Computed values

With DFT-r2SCAN, we obtain for YScCu4 (Immm) a 4d-projected electron count per Y site in the occupied bands of 2.3, a mean energy of the filled yttrium 4d states measured from the Fermi level of -2.47 eV, a 3d-projected electron count per Sc site in the occupied bands of 1.8, a mean energy of the filled scandium 3d states measured from the Fermi level of -2.01 eV, a 3d-projected electron count per Cu site in the occupied bands of 9.7 and a mean energy of the filled copper 3d states measured from the Fermi level of -3.26 eV. With r²SCAN+rVV10, we obtain for C$_6$H$_{10}$O$_5$ (C2, No. 5) a 2p-projected electron count per C site in the occupied bands of 2.5, a band center ε_2p − E$_{VBM}$ of occupied C states of -5.15 eV, a 1s-projected electron count per H site in the occupied bands of 0.6, a band center ε_1s − E$_{VBM}$ of occupied H states of -5.20 eV, a 2p-projected electron count per O site in the occupied bands of 4.6 and a band center ε_2p − E$_{VBM}$ of occupied O states of -3.95 eV.